calcium cerium protactinium oxide (CaCePa2O8) in I-4m2 | r²SCAN | linear pressure coefficient of Eg 27.9 meV/GPa | computed bandgap volume deformation potential αV -5.47 eV | computed slope of the minimum direct gap vs. ln(V/V0) -5.47 eV | bulk modulus (K) 196 GPa
PbCl2-type EuCl2 | r2SCAN+rVV10 | linear pressure coefficient of Eg -78.3 meV/GPa | computed bandgap volume deformation potential αV 3.30 eV | computed slope of the minimum direct gap vs. ln(V/V0) 3.22 eV | fractional change in magnetic moment per fractional change in volume 0.00 | bulk modulus (K) 42.1 GPa
CuAs4S3Cl in Pbcm | r2SCAN+rVV10 | linear pressure coefficient of Eg -121 meV/GPa | computed bandgap volume deformation potential αV 2.01 eV | computed slope of the minimum direct gap vs. ln(V/V0) 2.01 eV | bulk modulus (K) 16.6 GPa
barium calcium zinc selenide (BaCa2ZnSe4) in Cmcm | r2SCAN+rVV10 | linear pressure coefficient of Eg -34.8 meV/GPa | computed bandgap volume deformation potential αV 1.68 eV | computed slope of the minimum direct gap vs. ln(V/V0) 1.46 eV | bulk modulus (K) 48.2 GPa
Cu3TaSe3S in R3m | r²SCAN | linear pressure coefficient of Eg -17.6 meV/GPa | computed bandgap volume deformation potential αV 0.69 eV | computed slope of the minimum direct gap vs. ln(V/V0) 0.89 eV | bulk modulus (K) 39.1 GPa
C4H6Mn2O6 in P21/c | r2SCAN+U+rVV10 | linear pressure coefficient of Eg -28.9 meV/GPa | computed bandgap volume deformation potential αV 1.15 eV | fractional change in magnetic moment per fractional change in volume 0.03 | bulk modulus (K) 39.9 GPa
RbZn2(HPO4)(PO4) in P-1 | r²SCAN | linear pressure coefficient of Eg 56.2 meV/GPa | computed bandgap volume deformation potential αV -2.36 eV | computed slope of the minimum direct gap vs. ln(V/V0) -2.40 eV | bulk modulus (K) 42.0 GPa
ScTiSbO6 in P-31c | r²SCAN | linear pressure coefficient of Eg 8.3 meV/GPa | computed bandgap volume deformation potential αV -1.44 eV | computed slope of the minimum direct gap vs. ln(V/V0) -1.30 eV | bulk modulus (K) 174 GPa